| Compound | Symmetry | System | Theory | Binding energy Eb of one inserted He atom [eV] | ΔV_rel(He_i) [Å^3] | Change in total cell magnetisation on addition of one helium atom [μB] |
|---|---|---|---|---|---|---|
| V2TiO7 | C2, monoclinic | He in an interstitial position | r2SCAN | -0.31 | 4.3 | 0.00 |